cobalt nickel nitride CoNi3N (Pm-3m, No. 221)
functional: r2SCAN meta-GGA
density: 8.09 g/cm³
energy above competing phases: 95 meV/atom
cohesive energy: 4.61 eV/atom
states at Fermi level: 0.97 per eV per atom

lithium molybdenum arsenide Li4MoAs3 (C2/m, No. 12)
functional: r2SCAN meta-GGA
formation energy: -0.57 eV per atom

intermetallic V2MnFe (P4/mmm, No. 123), neutral vanadium vacancy, periodic cell with 32 atoms
functional: r2SCAN meta-GGA
remark: doubtful
density of states within about 0.4 eV of the Fermi level: 0.663 states/eV per atom
spin polarisation near the Fermi level: 14.82 %
net spin moment of the cell: 8.194 μB
largest spin moment on one atom: 2.369 μB

alpha-CaF2, [001] axis strained uniaxially by +1.5%
functional: DFT (PBEsol)
density: 3.218 g/cm³
mean distance to the nearest neighbour: 2.356 Å
shortest distance from Ca to its first shell of neighbours: 2.356 Å
longest distance from Ca to its first shell of neighbours: 2.356 Å
mean transverse strain: -0.330 %
experiment: unstrained CaF2 (fluorite, Fm-3m): density = 3.2 g/cm³ (specific gravity)

K2LaIO6 (Fm-3m, No. 225)
functional: r2SCAN meta-GGA
magnetic moment: 0.00 μB per atom

tin arsenide SnAs (I4mm, No. 107)
functional: PET-OMat-S (machine-learned potential)
volume: 25.8 Å³ per atom

γ-CuBr
functional: GLLB-SC
hole mass (harmonic mean over directions): 0.592 m_e
experiment: hole mass = 1.4 m_e

ordered Si0.5Ge0.5 (Pmma, No. 51), (001) plane strained biaxially by -0.5%
functional: PET-OMat-S (machine-learned potential)
volume: 21.8 Å³ per atom